compound, space group, theory, remark, magnetic moment per formula unit [μB]
monoclinic YW₄B, "C2/m, #12", r2SCAN meta-GGA, -, 0.00
orthorhombic NaNH₂, "Amm2, #38", r2SCAN+D3, -, 0.00
Co8PdS8, Fm-3m, r2SCAN meta-GGA, -, 0.00
orthorhombic Rb₂PuCl₅, "Pnma, #62", r2SCAN+rVV10, -, 5.00
rhombohedral YScSe₂, "R3̄m, #166", r2SCANh, -, 0.00
Sr2LaCoO5, Pna21, HSE06 hybrid DFT, -, 0.00
triclinic Zn₃V₅O₁₅, "P1̄, #2", r2SCAN+U, the magnetic order is undecided, 1.00
Y2CdF8, P21/c, r2SCAN meta-GGA, -, 0.00